AuGa2SrZn [No. 119]
functional: DFT (r2SCAN)
average volume per atom: 20.8 Å³ per atom

EuGe2O7Th [No. 5]
functional: DFT (r2SCAN)
Eu 5d orbital occupancy per atom: 0.7
centre of gravity of the occupied Eu 5d states with respect to the Fermi energy: -6.40 eV
centre of gravity of the occupied Eu 4f states with respect to the Fermi energy: -0.09 eV
Th 6d orbital occupancy per atom: 1.3
centre of gravity of the occupied Th 6d states with respect to the Fermi energy: -7.03 eV

Al2MgPd2 [No. 164]
functional: DFT (r2SCAN)
Pd–Al nearest-neighbor distance: 2.49 angstrom
Mg–Pd nearest-neighbor distance: 2.64 angstrom

Bi2O6Ru [No. 12]
functional: DFT (r2SCAN)
conduction-band density-of-states effective mass: 5.2 mₑ
NC (300 K): 3e+20 per cm³
energy separation to the next conduction band of the same spin: 0.02 eV
effective hole mass: 1.3 mₑ
DOS effective mass m*_DOS (holes): 2.9 mₑ
Nv at 300 K: 1.2e+20 per cm³

helium (He) [No. 223]
functional: HSE06+D3
calculated VBM–CBM gap: 17.78 eV

Y2CuAuAl6 [P4mm]
functional: DFT (r2SCAN)
ρ (I ∥ a) at 300 K: 13 micro-ohm cm
resistivity parallel to c at 300 K: 27 micro-ohm cm

AcK2PuTe4 [No. 10]
functional: hybrid DFT (HSE06)
calculated VBM–CBM gap: 2.16 eV

Mo2Nb3Ta2 [No. 166]
functional: DFT (r2SCAN)
ρ (I ∥ a) at 300 K: 16 micro-ohm cm
resistivity parallel to c at 300 K: 17 micro-ohm cm

Al2Dy3Ni6 [No. 229]
functional: DFT (r2SCAN)
elastic constant C11: 164 GPa
elastic constant C12: 83.3 GPa
elastic constant C44: 70.3 GPa

N4TaY3 [No. 65]
functional: DFT (r2SCAN)
bare intraband plasma frequency ħω_p: 5.18 eV
lowest of the three principal unscreened plasma energies: 4.87 eV
lowest plasmon energy: 2.31 eV
photon-energy span of the clear window above the plasmon: 0.00 eV
plasmonic quality factor −ε1/ε2 at 633 nm: 1.8
total solar absorptance of an opaque surface: 39 %

HfSnO4 [Cmmm], interstitial O
functional: r2SCAN with HSE06 band edges
remark: further charges may be stable
(0/−2) level relative to the valence band maximum: 2.61 eV
(0/−2) level's depth below the conduction band minimum: 1.51 eV

Hg3MgTe5Zn [No. 160], ε_[11-20] = -2.4%, uniaxial
functional: DFT (PBEsol)
remark: without LO-TO splitting
highest optical phonon frequency at Γ: 261 cm⁻¹

Cs10Mo6N15 [No. 167]
functional: hybrid DFT (HSE06)
total magnetic moment per atom: 0.03 μB per atom

amorphous Ta60Zr32Ba8 oxide
functional: r2SCAN+rVV10
remark: a learned potential made the glass
isochoric specific heat capacity from harmonic phonons at 500 K: 0.387 kJ/(kg K)
isochoric specific heat capacity from harmonic phonons at 600 K: 0.400 kJ/(kg K)

CoSiZr [No. 62], +1.5% isotropic strain within the (100) plane
functional: hybrid DFT (HSE06)
calculated VBM–CBM gap: 0.00 eV

Ag2HgIBr3 [Cm]
functional: r2SCAN+rVV10
principal EFG component Vzz at the I site: 49.1 ×10²¹ V/m²
EFG asymmetry parameter η at the I site: 0.41
unsigned quadrupole coupling constant (QCC) of I: 816 MHz
highest nuclear quadrupole resonance frequency of iodine: 237 MHz

MgCd7O8 [P3m1], O vacancy, site 1b at 1/3 2/3 0.89
functional: r2SCAN with HSE06 band edges
remark: further charges may be stable; Its formation energy is below zero at every Fermi level, so either the crystal takes up this defect in bulk, or a competing phase that would limit it isn't listed
emission bandwidth at 300 K for hole capture by a center of charge 0: 0.34 eV

spinel CdIn2Se4 [Fd-3m]
functional: r2SCAN+rVV10
elastic constant C11: 74.3 GPa
elastic constant C12: 58.0 GPa
elastic constant C44: 32.1 GPa

MoSeS/HfS2 van der Waals heterostructure
functional: r2SCAN+rVV10 with HSE06 band edges
remark: this method failed a lab check: barrier for holes
valence band discontinuity ΔEv (positive if higher in HfS2): -0.573 eV

CaCd2 [No. 194]
functional: DFT (r2SCAN)
avg. Bader vol. (Ca): 16.2 Å³
avg. Bader vol. (Cd): 29.2 Å³

Ti4MoIr5 [P4/mmm]
functional: DFT (r2SCAN)
titanium 3d density of states at the Fermi energy per eV per titanium atom: 1.15
molybdenum 4d density of states at the Fermi energy per eV per molybdenum atom: 0.83
iridium 5d density of states at the Fermi energy per eV per iridium atom: 0.35

PuPt3 [Pm-3m]
functional: DFT (r2SCAN)
total magnetic moment per atom: 1.09 μB per atom

TaW2Cu [Fm-3m]
functional: PET-MAD-S 1.6 (machine-learned potential)
average volume per atom: 15.4 Å³ per atom

gallium bismuthide (GaBi) [No. 12]
functional: r2SCAN+rVV10
formation energy per atom: 0.12 eV/atom

AsCuNa2 [No. 63]
functional: DFT (r2SCAN)
electron Fröhlich coupling constant: 0.673
polaron binding energy for electrons: 15 meV
electron polaron effective mass: 0.30 mₑ
Fröhlich α (holes): 0.860
hole-polaron binding energy Eb: 19 meV
effective mass of the hole polaron: 0.72 mₑ

Cs3NbS2Te2 [No. 42]
functional: r2SCAN+rVV10 shifted to the HSE06 gap
static refractive index n(0): 2.15
optical permittivity ε_opt: 4.63
n(589 nm): 2.38
Δn (long-wavelength limit): 0.125
birefringence at 589 nm: 0.302
photon energy at which the direct absorption coefficient reaches 1 μm⁻¹: 2.45 eV

Br6GaK [No. 1], ε_[001] = -2%, uniaxial
functional: DFT (r2SCAN)
calculated Eg^dir: 2.491 eV

LaSnTi2 [No. 63]
functional: DFT (r2SCAN)
ρλ along the worst axis: 60.4 ×10⁻¹⁶ Ω m²
spin polarization P of the electric current: 18 %

Ga2Hf5N3 [No. 166]
functional: DFT (r2SCAN)
phonon free energy at 50 K: 46 meV/atom
phonon free energy at 100 K: 43 meV/atom
phonon free energy at 200 K: 28 meV/atom
phonon free energy at 298 K: 3 meV/atom
phonon free energy at 600 K: -112 meV/atom
phonon free energy at 1000 K: -322 meV/atom

Sr6CaZr(BO3)6 [R-3], Li on Sr's site
functional: hybrid DFT (HSE06)
remark: further charges may be stable
(0/−1) level relative to the valence band maximum: 0.85 eV
(0/−1) level's depth below the conduction band minimum: 5.23 eV

antiperovskite Ba3OSn [No. 221], under biaxial strain of +3% in the (001) plane, other dimensions fixed
functional: r2SCANh+SOC
calculated VBM–CBM gap: 0.35 eV

LaY2In2 [P4/mbm]
functional: DFT (r2SCAN)
intraband plasma frequency: 2.52 eV
RMS Fermi velocity: 2.97 ×10⁵ m/s
bulk resistivity × electron mean free path: 24.6 ×10⁻¹⁶ Ω m²
lowest free-carrier plasma energy: 2.10 eV
maximum Drude plasma frequency: 3.21 eV
ρ × λ (best axis): 16.3 ×10⁻¹⁶ Ω m²